DFT results

compound; space group; method; result
Zn6Au6Sr; Immm; r2SCAN meta-GGA; "C44 22.2 GPa; C55 7.2 GPa; C66 10.6 GPa"
BiGa3In; C2/m; r2SCAN meta-GGA; C46 13.4 GPa
Ba2NiRh2; Immm; r2SCAN meta-GGA; "C11 110 GPa; C12 70.2 GPa; C13 28.4 GPa; C22 114 GPa; C23 49.7 GPa; C33 79.8 GPa"
Al4Y5; C2/m; r2SCAN meta-GGA; "C11 95.5 GPa; C12 46.8 GPa; C13 31.9 GPa; C22 102 GPa; C23 43.9 GPa; C33 109 GPa"
ZnCu3La7SrO16; P1; r2SCAN meta-GGA; "C44 64.3 GPa; C55 89.2 GPa; C66 74.4 GPa; C14 -2.0 GPa; C15 -0.2 GPa; C16 -1.2 GPa"
Rh9Sc2Y; R-3m; r2SCAN meta-GGA; "C11 313 GPa; C12 151 GPa; C13 121 GPa; C33 329 GPa; C44 8.1 GPa; C14 23.7 GPa"
CrTa2Te6; P-1; r2SCAN+rVV10; "C24 -8.4 GPa; C25 1.2 GPa; C26 -10.2 GPa; C34 -5.7 GPa; C35 -12.4 GPa; C36 2.7 GPa"
ScBa2O3F; I4mm; r2SCAN meta-GGA; "C11 171 GPa; C12 63.8 GPa; C13 60.1 GPa; C33 145 GPa; C44 35.0 GPa; C66 67.1 GPa"